DFT results

| compound | space group | system | functional | result |
|---|---|---|---|---|
| Ni4Rh2Zn | C2/m | - | r2SCAN meta-GGA | energy above the convex hull 54 meV per atom; energy of cohesion 4.50 eV per atom; DOS at the Fermi level 0.80 per eV per atom; γ_band 13.23 mJ/(mol K²); ρ_calc 10.05 g/cc |
| Ba₂U₃S₈ | #12 | - | r2SCAN+rVV10 | energy above the convex hull 87 meV per atom; energy of cohesion 5.61 eV per atom; DOS at the Fermi level 0.31 per eV per atom; γ_band 9.5 mJ/(mol K²); ρ_calc 5.19 g/cc; heat of formation with spin-orbit effects included -1.990 eV per atom |
| Sc₇Ru₂Se₂ | #44 | - | r2SCAN meta-GGA | energy above the convex hull 14 meV per atom; energy of cohesion 5.10 eV per atom; DOS at the Fermi level 0.72 per eV per atom; γ_band 18.7 mJ/(mol K²); ρ_calc 5.05 g/cc |
| SrRhNiGa₂ | #119 | (100)-oriented surface, 4.1 Å thin film | PBEsol+DMFT | electronic heat capacity coefficient 10.190 mJ/(mol K²) |
| YNiAl | #189 | - | r2SCAN meta-GGA | energy above the convex hull 8 meV per atom; energy of cohesion 4.71 eV per atom; DOS at the Fermi level 0.78 per eV per atom; γ_band 5.49 mJ/(mol K²); ρ_calc 5.35 g/cc |
| Ca₃Rh₄Ge₄ | #71 | - | r2SCAN meta-GGA | energy above the convex hull 54 meV per atom; energy of cohesion 4.75 eV per atom; DOS at the Fermi level 0.41 per eV per atom; γ_band 10.6 mJ/(mol K²); ρ_calc 6.37 g/cc |
| K₂LiCdF₆ | #225 | - | r2SCAN meta-GGA | energy above the convex hull 18 meV per atom; energy of cohesion 3.55 eV per atom; DOS at the Fermi level 0.40 per eV per atom; γ_band 9.3 mJ/(mol K²); ρ_calc 3.70 g/cc |
| pyrochlore Lu2V2O7 | Fd-3m | - | r2SCAN+U | phonon entropy S_ph(50 K) 26 J/(mol K); phonon entropy S_ph(100 K) 74 J/(mol K); phonon entropy S_ph(200 K) 167 J/(mol K); phonon entropy S_ph(298 K) 245 J/(mol K); phonon entropy S_ph(600 K) 412 J/(mol K); phonon entropy S_ph(1000 K) 547 J/(mol K) |